formula	symmetry	case	method	remark	result	measured
InGa$_3$Ba	Fmm2	-	r2SCAN meta-GGA	-	density of states within about 0.4 eV of the Fermi energy 0.270 states/eV per atom	-
Ti$_4$GeBCP	P3m1	1:1 superlattice	PET-OMat-S (machine-learned potential)	-	mean atomic volume 13.5 Å³/atom	-
Ga$_2$Au$_5$Ba	Immm	-	r2SCAN meta-GGA	-	absorption cross section per unit volume of a small sphere in water from 400 to 700 nm 24 μm²/μm³; absorption cross section per unit volume of a small sphere in water from 700 to 1350 nm 4.3 μm²/μm³	-
β-V2O5	P21/m	-	DD-r2SCANH	-	computed maximum gap around the Fermi energy 3.160 eV; computed HOMO-LUMO energy gap ΔE$_{HL}$ 3.160 eV	V2O5 (phase not stated): optical gap = 2.2 eV (undoped)
GaZr$_2$N	R3m	-	r2SCAN meta-GGA	-	ρλ product along the least favorable axis 24.7 ×10⁻¹⁶ Ω m²	-
AlGaN$_2$	C2/m	-	r2SCAN meta-GGA	-	calculated density 5.862 g/cm3; average distance from each atom to its closest neighbor 2.051 angstrom; cell length a 9.693 angstrom; length of lattice vector b 2.921 angstrom; lattice parameter c 5.067 angstrom; cell angle beta (conventional cell) 100.0 °	-
Se2S	P1	-3.6% biaxial strain in the (001) plane, other dimensions held	HSE06+D3	-	average distance from each atom to its closest neighbor 2.206 angstrom; shortest bond length from S to its first coordination sphere 2.180 angstrom; maximum first-shell bond length around sulfur 2.187 angstrom	-
half-Heusler SnPtTi	F-43m	-	HSE06, with r2SCAN's spin-orbit correction	-	computed bandgap of the PV cell absorber 1.22 eV	-
ScCo2Ga3	Cmcm	-	r2SCAN meta-GGA	The state that began with all its spins parallel has lost its moments, and lies 4.7 meV per spin above this order in r2SCAN, which is far less than parallel spins do in the model. So its spins don't follow the model, and none of these values can be relied on	θ$_{CW}$ -168 K	-
AlGa2P2Sb	Cm	-	TASK	-	computed E$_{gap}$ 1.49 eV	-
Hf3Se4Te2	P3m1	-	rVV10	without LO-TO splitting	highest-frequency Γ mode without LO–TO splitting 206 1/cm	-
BiAu$_3$	P6$_3$/mmc	-	r2SCAN meta-GGA	-	mean Bader atomic volume of gold 20.6 Å³; mean Bader atomic volume of bismuth 21.9 Å³	-
MgCd2Te3	Cc	-	r2SCAN and r2SCAN+rVV10	signs depend on the cell's orientation	electro-optic coefficient r$_{51}$ -2.45 pm/V; electro-optic coefficient r$_{13}$ -2.39 pm/V; electro-optic coefficient r$_{31}$ -0.07 pm/V; electro-optic coefficient r$_{53}$ 0.02 pm/V	-
Na$_2$SiMoN$_4$	I-4	(001) plane strained biaxially by +4.5%, remaining dimensions unchanged	PBEsol+DMFT	-	largest screened d-shell local moment in the paramagnetic phase 0.036 μ_B; maximum equal-time d-shell moment 1.654 μ_B	-
Sn$_2$SiC$_3$	Imm2	-	PET-OMAD-S (machine-learned potential)	-	arithmetic mean of the Voigt and Reuss shear moduli 96.69 GPa; modulus of elasticity (Hill average) 240.0 GPa; maximum phonon frequency at Γ (simulation cell) 765.3 1/cm; mixing enthalpy with respect to F-43m SiC and F-43m SnC 58.77 meV/atom; Poisson's ratio (Hill) 0.241; Vickers hardness H$_V$ from an empirical formula 14.60 GPa	-
NbTaCSe$_2$	-	2D form, parallel bilayer, Se-on-Se stacking	DFT-LDA	doubtful	density of states within about 0.2 eV of the Fermi energy 0.234 states/eV per atom	-
LaMg2Cu2Ge2	R-3m	-	r2SCAN meta-GGA	-	mean Bader atomic volume of lanthanum 23.1 Å³; mean Bader atomic volume of magnesium 6.5 Å³; mean Bader atomic volume of copper 19.4 Å³; mean Bader atomic volume of germanium 28.6 Å³	-
AgThPO	P4/nmm	conduction-band electrons	HSE06+SOC	-	maximum PF/τ at 300 K 2.3 ×10¹⁰ W/(m K² s); maximum PF/τ at 600 K 6.2 ×10¹⁰ W/(m K² s); maximum PF/τ at 900 K 11 ×10¹⁰ W/(m K² s)	-
FeRuLaSi$_2$	I-4m2	-	r2SCAN+SOC	-	density of states within about 0.2 eV of the Fermi energy 0.506 states/eV per atom	-
beta-Y$_2$Si$_2$O$_7$	-	v$_\text{Si}$	r2SCAN with HSE06 band edges	further charges may be stable	transition level ε(0/+) measured from the VBM 2.47 eV; transition level ε(0/+) measured down from the CBM 4.12 eV; transition level ε(-/0) measured from the VBM 2.76 eV; transition level ε(-/0) measured down from the CBM 3.83 eV; transition level ε(2-/-) measured from the VBM 3.00 eV; transition level ε(2-/-) measured down from the CBM 3.59 eV	-
Ta$_3$Ge	I-4	-	r2SCAN meta-GGA	-	net spin moment 0.00 Bohr magnetons per atom	-
C2H5N3OS	P21/c	-	r2SCAN+rVV10	-	average vibrational frequency of the carbon atoms 906 1/cm; average vibrational frequency of the hydrogen atoms 1690 1/cm; average vibrational frequency of the oxygen atoms 459 1/cm; average vibrational frequency of the nitrogen atoms 715 1/cm; average vibrational frequency of the sulfur atoms 237 1/cm	-
Rb2KTiBr6	Pmmn	-	r2SCAN+U+rVV10	-	Rb 4p electron count per atom (filled states) 6.0; occupied Rb 4p band centre relative to the VBM -10.52 eV; K 3p electron count per atom (filled states) 6.0; occupied K 3p band centre relative to the VBM -13.05 eV; Ti 3d electron count per atom (filled states) 2.4; occupied Ti 3d band centre relative to the VBM -2.23 eV	-
CoPd2Pt8	C2/m	-	r2SCAN meta-GGA	-	distance between the nearest cobalt and platinum atoms 2.69 angstrom; Pt–Pt nearest-neighbor distance 2.71 angstrom; distance between the nearest palladium and platinum atoms 2.76 angstrom	-
CrAl$_{18}$Y$_9$Ca$_3$SiO$_{48}$	P1	-	r2SCAN+U	-	V$_{zz}$ at the Cr nucleus -8.96 ×10²¹ V/m²; η$_Q$(Cr) 0.33; absolute value of eQV_zz/h at the chromium nucleus 32.5 MHz; highest Cr NQR frequency 16.5 MHz; V$_{zz}$ at the Si nucleus 1.34 ×10²¹ V/m²; η$_Q$(Si) 0.96	-
P63/mmc MoS2(0001) on Fm-3m Rb2O(111)	-	-	r2SCAN+rVV10	-	work of interfacial separation 0.408 J m-2; d$_{min}$ (film–substrate) 3.31 angstrom; interfacial dipole energy 2.94 eV	-
BaGe2	P-3m1	on the lattice of BaSi2	r2SCAN meta-GGA	-	minimum optical phonon frequency ω$_{min}$ at the Γ point (imaginary modes negative) 111.2 1/cm	-
CdZn2S3	Cc	interstitial H	DD-RSH-CAM	-	transition level ε(-/+) measured from the VBM 2.52 eV; transition level ε(-/+) measured down from the CBM 0.94 eV	-
Ni$_2$Ba$_2$Si	R-3m	-	r2SCAN+rVV10	-	η$_Q$(Ni) 0.00	-
NbTa$_2$Sc$_3$C$_6$	-	thin film exposing the (010) face, ~14 Å thick ({11-20} of the parent hexagonal lattice)	r2SCAN meta-GGA	-	density of states within about 0.2 eV of the Fermi energy 0.214 states/eV per atom	-
BaCaPd2O5	R3	-	r2SCAN meta-GGA	-	largest atom-resolved magnetic moment 0.12 μ_B; net magnetization 0.00 T; abs(P(E$_F$)) 78 %; energy advantage of parallel spin alignment over the best alternative arrangement 6 meV per magnetic atom	-
TiZrSi	I4/mmm	(001) plane strained biaxially by +2.4%, remaining dimensions unchanged	PET-OMat-S (machine-learned potential)	without LO-TO splitting	highest-frequency Γ mode without LO–TO splitting 308 1/cm	-